Calculated properties

GdMoB4 [Pbam] | DFT (r2SCAN) | saturation magnetisation μ_0M_s 1.27 T
Sc2HfRh4Zn [R-3m, #166] | DFT (r2SCAN) | real permittivity ε′ at 633 nm -2.7 | ε2 at 633 nm 13
AgCd2AlTe4 [I-42m, #121] | DFT (r2SCAN) | NLO coefficient d_powder 47.5 pm/V | max. d_SHG (all polarizations parallel) 64.9 pm/V | Miller's rule coefficient Δ 0.170 pm/V
Pd2InO4 [I41/a, #88] | DFT (r2SCAN) | O quadrupolar coupling constant CQ (absolute value) 4.59 MHz | max. NQR freq. (O) 1.34 MHz
Sr2Cu3Au [Fmmm] | DFT (r2SCAN) | worst-axis resistivity scaling figure of merit ρ0 × λ 23.8 ×10⁻¹⁶ Ω m²
Ta5FeRu6 [Immm, #71] | DFT (r2SCAN) (remark: metallic, and in good metals electrons carry most of the heat) | Pugh ratio (K/G) 2.65 | longitudinal acoustic velocity 5.26 km s⁻¹ | transverse sound velocity 2.63 km s⁻¹ | Debye velocity 2.95 km s⁻¹ | Debye temperature 354 K | minimal lattice thermal conductivity (k_min) 0.95 W m⁻¹ K⁻¹
MgHgSi2As4 [I-4, #82] | DFT (r2SCAN) | single-axis rms displacement u_rms (Mg, 0 K) 0.061 Å | single-axis rms displacement u_rms (Hg, 0 K) 0.043 Å | single-axis rms displacement u_rms (Si, 0 K) 0.049 Å | single-axis rms displacement u_rms (As, 0 K) 0.042 Å
Ca3BN3 [P4/mmm, #123] | hybrid DFT (HSE06) | theoretical min. direct gap 1.34 eV
Sc3MgRh2 [P4/mmm, #123] | DFT (r2SCAN) | V/N 19 Å³/atom
(100)-oriented LaBiO3 surface [Pnma, #62], 6.5 Å film | DFT (r2SCAN) | mean NN distance 2.141 Å | film thickness t from the outermost nuclear positions 4.992 Å | minimum nearest-neighbour distance 2.077 Å
C8H7BrO3 [C2/c, #15] | r2SCAN+rVV10 | electron effective mass at 23° from c* 4.6 m₀ | effective electron mass in the b direction 23 m₀ | effective electron mass m*e (∥ [10−1]) 44 m₀
La7Pd2Zn [P4/mbm] | DFT (r2SCAN) | average La Bader charge 0.73 e | average Pd Bader charge -1.77 e | average Zn Bader charge -1.56 e
Rb2PuAs2O6 [P-3m1] | r2SCAN+U | average Rb Bader charge 0.85 e | average Pu Bader charge 2.56 e | average As Bader charge 1.72 e | average O Bader charge -1.28 e
(10-11)-oriented La2Pd6B surface [R-3m, #166] | DFT (r2SCAN) | workfunction 3.9 eV
Rh (metallic rhodium) [R-3m, #166] | r2SCAN+SOC | electronic DOS in a window of about ±0.2 eV centered on the Fermi energy 1.488 states/eV per atom | E − E_fcc 31.43 meV/atom
Ca3Ni3(AsO4)4 [P21/c, #14] | r2SCAN+U | formation energy relative to the convex hull 31 meV/atom | crystallographic density Dx 4.12 g cm⁻³
YMg2Si2 [P4/mmm, #123] | DFT (r2SCAN) | shortest Si–Si bond length 2.28 Å | distance between the nearest magnesium and silicon atoms 2.72 Å | distance between the nearest yttrium and silicon atoms 3.16 Å
Ta2B (ditantalum boride) [I4/mcm, #140], (001) surface | DFT (r2SCAN) | surface energy γ 3.0 J m⁻²
Sn3BN3 [P63/m, #176] | DFT (r2SCAN) | formation enthalpy -0.2 eV per atom
C16H17N3O3 [P-1, #2] | r2SCAN+rVV10 | theoretical VBM–CBM gap 3.5 eV
Yb3Pt4 [R-3, #148] | DFT (r2SCAN) | formation enthalpy -1.1 eV per atom
Mg3ZnO4 [Pmmm, #47], -2.4% biaxial strain in the (001) plane | DFT-PBEsol | total energy per atom referenced to zero strain 13.29 meV/atom | average in-plane stress (tensile positive) -9.449 GPa
CdHgOTe [P-4, #81], 2 + 2 superlattice | SevenNet-l3i5 (machine-learned potential) (remark: doubtful: it relaxed to a cell whose proportions differ from the given one's by over 8%) | V/N 25 Å³/atom
Ti2GaC [R3m, #160], -2% uniaxial strain along [1-100] | hybrid DFT (HSE06) | V/N 13 Å³/atom
ZrZnNi4 [F-43m, #216], at 2.5 GPa | HSE12s | lowest ω_opt(Γ) (< 0 if imaginary) 94.73 1/cm
Ca11InP9 [Iba2, #45] | hybrid DFT (HSE06) | theoretical VBM–CBM gap 2.1 eV
GaSb(110)/InP(110) | r2SCAN+rVV10 with HSE06 band edges | valence band offset (film relative to the substrate) 1.08 eV | conduction band offset (film relative to the substrate) 0.31 eV
LaAg2Pb2 [I4/mmm, #139] | hybrid DFT (HSE06) (remark: doubtful: it includes the strain energy of another functional's geometry) | formation enthalpy -0.3 eV per atom
Hg3SeS2 [Cmc21], electrons | r2SCAN + SOC (remark: The undoped crystal's own electrons and holes change the coefficient by 10 μV/K or more up to 10¹⁸ per cm³ at 300 K, up to 10¹⁹ at 600 K and up to 10¹⁹ at 900 K, and the second set's often at heavier doping and lower temperature too. Those values hang on the gap, and on giving electrons and holes the same relaxation time. r2SCAN can close a real gap. HSE06 gives these bands a gap of 0.23 eV) | thermoelectric power (TEP) at 300 K with doping of 1e+18 per cubic centimetre -66 μV K⁻¹ | thermoelectric power (TEP) at 300 K with doping of 1e+19 per cubic centimetre -46 μV K⁻¹
AgCu2TaTe4 [P-42m, #111], temperature: 300 | r2SCAN+rVV10 | c-axis phonon thermal conductivity κph at T = 300 K (Boltzmann transport equation, r²SCAN meta-GGA) 2.71 W m⁻¹ K⁻¹
AgCu2PS4 [Pmn21, #31], As substitutional on S, site 4b at 0.22 0.66 0.63, in the growth that favours it most | r2SCAN with HSE06 band edges | defect formation energy at the valence band maximum (q = -1) 2.06 eV
NiCoO3 [P-1] | r2SCAN+U | electron band mass 3.90 m₀